witherite (BaCO3) (Pnma) by r²SCAN => Bader partial charge averaged over Ba sites 1.68 e, Bader partial charge averaged over C sites 2.33 e, Bader partial charge averaged over O sites -1.34 e
cubic MgNbRuGa (F-43m, no. 216) by r²SCAN => Bader partial charge averaged over Mg sites 1.57 e, Bader partial charge averaged over Nb sites 0.62 e, Bader partial charge averaged over Ru sites -1.68 e, Bader partial charge averaged over Ga sites -0.51 e
tetragonal Sc5CBi2Sb (P4/mmm, no. 123) by r²SCAN => Bader partial charge averaged over Sc sites 1.52 e, Bader partial charge averaged over C sites -2.30 e, Bader partial charge averaged over Bi sites -1.77 e, Bader partial charge averaged over Sb sites -1.77 e
cubic HfCoRuIn (F-43m, no. 216) by r²SCAN => Bader partial charge averaged over Hf sites 1.55 e, Bader partial charge averaged over Co sites -0.55 e, Bader partial charge averaged over Ru sites -1.25 e, Bader partial charge averaged over In sites 0.25 e
tetragonal PdCuGa4 (I4/mcm, no. 140) by r²SCAN => Bader partial charge averaged over Pd sites -0.88 e, Bader partial charge averaged over Cu sites -0.09 e, Bader partial charge averaged over Ga sites 0.24 e
monoclinic La2NiSn2 (C2/m, no. 12) by r²SCAN => Bader partial charge averaged over La sites 1.43 e, Bader partial charge averaged over Ni sites -0.73 e, Bader partial charge averaged over Sn sites -1.06 e
tetragonal Ru2TaSn (I4/mmm, no. 139) by r²SCAN => Bader partial charge averaged over Ru sites -0.89 e, Bader partial charge averaged over Ta sites 1.34 e, Bader partial charge averaged over Sn sites 0.44 e
orthorhombic Fr2NaInSb2 (Ibam, no. 72) by r²SCAN+rVV10 => Bader partial charge averaged over Fr sites 0.68 e, Bader partial charge averaged over Na sites 0.80 e, Bader partial charge averaged over In sites 0.41 e, Bader partial charge averaged over Sb sites -1.29 e
C7H4AgNO5 (P21/c) by r²SCAN+rVV10 => Bader partial charge averaged over Ag sites 0.66 e, Bader partial charge averaged over C sites 0.35 e, Bader partial charge averaged over O sites -0.92 e, Bader partial charge averaged over N sites 0.39 e, Bader partial charge averaged over H sites 0.27 e
tetragonal FeRuO4 (I4_1md, no. 109) by r²SCAN+U => Bader partial charge averaged over Fe sites 1.97 e, Bader partial charge averaged over Ru sites 2.17 e, Bader partial charge averaged over O sites -1.03 e
rhombohedral CaLaMg2Ag4 (R-3m, no. 166) by r²SCAN => Bader partial charge averaged over Ca sites 1.37 e, Bader partial charge averaged over La sites 1.37 e, Bader partial charge averaged over Mg sites 1.35 e, Bader partial charge averaged over Ag sites -1.36 e
La2CuZnSi2 (P-6m2) by r²SCAN => Bader partial charge averaged over La sites 1.52 e, Bader partial charge averaged over Cu sites -0.57 e, Bader partial charge averaged over Zn sites -0.37 e, Bader partial charge averaged over Si sites -1.05 e